Simulation summary

monoclinic SnGeSe2 (#11), two-dimensional structure, 1 layer by rev-vdW-DF2 → energy of cleavage 0.5 J/m^2
tetragonal LaOBiS2, two-dimensional structure, 1 layer by PBE+D3(BJ) → energy of cleavage 0.7 J/m^2
tetragonal Al2SbAs (#99), two-dimensional structure, 2 layers by PBE+D3(BJ) → energy of cleavage 0.5 J/m^2
rhombohedral WSSe (#160), two-dimensional structure, 3 layers by PET-OMAD-S+D3(BJ) (machine-learned potential) → energy of cleavage 1.0 J/m^2
rhombohedral CdInAlS4 (#160), two-dimensional structure, 1 layer by PET-MAD-S 1.6+D3(BJ) (machine-learned potential) → energy of cleavage 0.3 J/m^2
rhombohedral SbScSeTe2 (#160), two-dimensional structure, 1 layer by DFT (LDA) → energy of cleavage 0.4 J/m^2
rhombohedral Bi2Te3 (#166), two-dimensional structure, 1 layer by PBE+D3(BJ) → energy of cleavage 0.4 J/m^2
α-PtO2 (#186), two-dimensional structure, 2 layers by PBE+D3(BJ) → energy of cleavage 0.5 J/m^2
monoclinic CuTe2Cl (#14), two-dimensional structure, 2 layers by PBE+D3(BJ) → energy of cleavage 0.5 J/m^2
Janus PtSSe (P3m1), sheet, 1 layer by PBE+D3(BJ) → energy of cleavage 0.6 J/m^2
SnSSe (P63mc), sheet, 4 layers by PET-MAD-S 1.6+D3(BJ) (machine-learned potential) → energy of cleavage 0.3 J/m^2
monoclinic Bi2InSbTe6 (#8), two-dimensional structure, 1 layer by PET-OMat-S+D3(BJ) (machine-learned potential) → energy of cleavage 0.4 J/m^2